{"compound": "Y2RuZn3 intermetallic", "space_group": "R-3m", "method": "DFT-r2SCAN", "electron occupation of the 4d subshell per yttrium atom": 2.4, "centroid of the occupied Y 4d PDOS (EF = 0) [eV]": -2.09, "electron occupation of the 4d subshell per ruthenium atom": 7.7, "centroid of the occupied Ru 4d PDOS (EF = 0) [eV]": -1.98, "electron occupation of the 3d subshell per zinc atom": 9.9, "centroid of the occupied Zn 3d PDOS (EF = 0) [eV]": -7.32}
{"compound": "CaZn6Ga6 intermetallic", "space_group": "Immm", "method": "DFT-r2SCAN", "unscreened intraband plasma energy [eV]": 6.28, "lowest principal unscreened plasma frequency [eV]": 5.94, "energy of the lowest-lying plasmon [eV]": 13.21, "Q_LSP (−ε′/ε″) at 633 nm": 0.96, "solar-weighted absorptance of an optically thick sample [%]": 19, "T_vis of a 10 nm film [%]": 10}
{"compound": "V3Mo(PO4)6", "space_group": "P1", "method": "r2SCAN+U and HSE06", "electronic dielectric constant": 4.96, "vibrational part of the static dielectric constant": 12.3, "refractive index": 2.23, "birefringence": 0.138, "sub-bandgap reflectance": 0.144, "clamped-ion polarisability [Å³ per formula unit]": 59.4}
{"compound": "open-framework Si (Si24)", "space_group": "Cmcm", "system": "under biaxial strain of +1% in the (010) plane", "method": "DFT-PBEsol", "minimum optical phonon frequency ω_min at the Γ point (imaginary modes negative) [1/cm]": 57.51}
{"compound": "CaLaCuS3 (calcium lanthanum copper sulfide)", "space_group": "Pnma", "method": "DFT-r2SCAN", "EFG tensor eigenvalue Vzz for Ca [×10²¹ V/m²]": 1.14, "calcium electric field gradient (EFG) asymmetry parameter": 0.65, "Ca NQCC (absolute value) [MHz]": 1.13, "highest nuclear quadrupole resonance frequency of calcium [MHz]": 0.231, "EFG tensor eigenvalue Vzz for La [×10²¹ V/m²]": -4.87, "lanthanum electric field gradient (EFG) asymmetry parameter": 0.69}
{"compound": "Ca2MgAsSb", "space_group": "Cmc2_1", "system": "Na_{Ca} (9-fold site), 1 of 12 replaced", "method": "DFT-HSE06", "substitutional energy [eV]": 2.12}
{"compound": "MgSn2Sb2 (magnesium tin antimonide)", "space_group": "Cmc2_1", "method": "r2SCAN+rVV10", "V/N [Å³/atom]": 28.5}
{"compound": "Au2Zn8In intermetallic", "space_group": "C2/m", "method": "DFT-r2SCAN", "real part of the dielectric function at 633 nm": -24, "optical dielectric constant (imaginary part, 633 nm)": 27}